{"formula": "RuOsCaO6", "sg": "P312, no. 149", "xc": "B3LYP", "remark": "doubtful", "total spin moment [μB/formula unit]": 0.00}
{"formula": "V2RbAs2", "sg": "I4/mmm, no. 139", "xc": "r²SCAN+rVV10", "total spin moment [μB/formula unit]": 0.00}
{"formula": "RbBa2IrO6", "sg": "P21/c", "xc": "r2SCAN", "remark": "the magnetic order is undecided", "total spin moment [μB/formula unit]": 2.0}
{"formula": "Li5NaCs2S4", "sg": "Cm, no. 8", "xc": "r2SCAN", "total spin moment [μB/formula unit]": 0.00}
{"formula": "Na2GeS2", "sg": "P2_1/m, no. 11", "xc": "r2SCAN", "total spin moment [μB/formula unit]": 0.00}
{"formula": "GaNiTlF6", "sg": "P-31c, no. 163", "xc": "PBE+U", "total spin moment [μB/formula unit]": 0.00}
{"formula": "AlW3V3", "sg": "P-1, no. 2", "xc": "r2SCAN", "total spin moment [μB/formula unit]": 0.00}
{"formula": "W18O49", "sg": "P2/m, no. 10", "xc": "HSE06", "total spin moment [μB/formula unit]": 1.00}
{"formula": "Ge5As2Te8", "sg": "P-3m1", "xc": "r²SCAN+D4", "total spin moment [μB/formula unit]": 0.00}
{"formula": "FeSb2", "sg": "I4/mcm, no. 140", "xc": "BLYP", "total spin moment [μB/formula unit]": 2.38}
{"formula": "MoCo4Pt", "sg": "F-43m", "xc": "r2SCAN", "remark": "doubtful", "total spin moment [μB/formula unit]": 6.32}
{"formula": "Y3W2SbO12", "sg": "Pc", "xc": "r2SCAN", "total spin moment [μB/formula unit]": 0.00}
{"formula": "Sc4Ca3O8", "sg": "C2/m, no. 12", "xc": "r2SCAN", "total spin moment [μB/formula unit]": 0.00}
{"formula": "Y4AsP2", "sg": "C2/c", "xc": "PBE", "total spin moment [μB/formula unit]": 0.00}
{"formula": "RbPd3As2", "sg": "C2/m", "xc": "r2SCAN", "total spin moment [μB/formula unit]": 0.00}
{"formula": "Sc3AsTe2", "sg": "R-3m, no. 166", "xc": "vdW-DF3-opt2", "total spin moment [μB/formula unit]": 0.00}